We ran r2SCAN on Sc7Ru2Te2 (Imm2) and found that its formation enthalpy is -0.8 eV atom⁻¹.
When C14H12Co3N2O12 (P-1, No. 2) is calculated with r2SCAN+rVV10, the r.m.s. amplitude of vibration of oxygen parallel to the a axis at 298 K is 0.120 Å, the √⟨u_b²⟩ of O at 298 K is 0.113 Å and the root mean square atomic displacement (O, ∥ c, 298 K) is 0.111 Å.
We ran GFN1-xTB (tight binding) on Ga4Al2P3As3 (P-4m2, No. 115) (+1.5% uniaxial strain along [100]) and found that its mean atomic volume is 23 Å³/atom.
When Ga2AlN2P (Imm2, No. 44) (+1.5% biaxial strain in the (100) plane) is calculated with r2SCAN, the energy relative to the unstrained structure is 6.333 meV per atom and the average in-plane stress (σxx + σyy)/2 (tensile > 0) is 4.941 GPa.
We ran r2SCAN on LaMg2NbN4 (Pmn21, No. 31) (at 300 K) and found that its percentage ratio of third-order to harmonic forces under classical thermal sampling is 15, its percent of heat-carrying phonon scattering due to four-phonon processes is 3 and its off-diagonal contribution to lattice thermal conductivity in percent is 2.
When layered perovskite Sr2Nb2O7 (Cmc21, No. 36) is calculated with r2SCAN, the Fröhlich α (electrons) is 3.90, the Eb (electron polaron) is 261 meV and the average ħω_LO is 65 meV.
We ran r2SCAN+rVV10 on a vertical Mo0.25W0.75S2/ZrSeS heterostructure of monolayers and found that its interface binding energy is 15.78 meV/Å^2, its interlayer distance d is 3.317 Å and its interface dipole is -0.059 eV.
When InTa7O19 (P-6c2, No. 188) is calculated with r2SCAN, the density is 8.43 g/cc, the energy relative to the most stable decomposition products is 32 meV per atom and the cohesive energy of the solid is 7.11 eV atom⁻¹.
When the (010) surface plane of CaMn2O4 marokite (2 O termination above 2 Mn, from the bulk band edges) is calculated with r2SCAN+U, the surface ionization potential is 6.9 eV.
When TeF4 (P212121, No. 19) is calculated with diffusion Monte Carlo on cohesion (with LDA's fixed nodes, against r2SCAN+rVV10), the DMC correction to the cohesive energy is -0.27 eV atom⁻¹.
When Ni2Cl5F3 (Cm, No. 8) is calculated with PBEsol (remark: not the ground state), the density is 2.767 g/cc, the mean nearest-neighbor separation is 1.988 Å, the lattice parameter a is 10.54 Å, the cell parameter along the b axis is 7.512 Å, the lattice constant c is 7.444 Å and the interaxial angle β in the conventional cell is 134.3 degrees.
When hexagonal antiperovskite Ba3SbN (P63/mmc) is calculated with r2SCAN+rVV10, the single-axis rms displacement u_rms (Ba, 0 K) is 0.044 Å, the single-axis rms displacement u_rms (Sb, 0 K) is 0.045 Å and the single-axis rms displacement u_rms (N, 0 K) is 0.067 Å.
When AlAsO4 (Cmmm) is calculated with HSE06, the calculated Eg^dir is 3.58 eV and the calculated electronic band gap Eg with SOC included is 3.59 eV.
We ran r2SCAN on Ca2PdAl3 (R-3m, No. 166) and found that its lattice parameter a is 5.556 Å, its lattice constant c is 13.52 Å, its density is 3.686 g/cc and its mean nearest-neighbor separation is 2.922 Å.
When Li2SnV2O6 (Pnma) is calculated with r2SCAN+U, the density is 4.92 g/cc and the energy relative to the most stable decomposition products is 27 meV per atom.
We ran r2SCAN+U, Reuss's bound, as under hydrostatic pressure on FeO (Fm-3m, No. 225) and found that its incompressibility is 142 GPa. Measurements on it find a bulk modulus of 153 GPa (wustite, isothermal).